According to DFT-PBEsol, Ba6TiO8 in Fm-3m has a cell volume V (60 atoms) of 1175 Å³ and a volume per atom of 19.58 Å³.
According to r²SCAN+rVV10, WTi2Pb27O33 in P1 has a cell volume V of 1141 Å³, a number of atoms in the cell of 63 and a volume per atom of 18.11 Å³.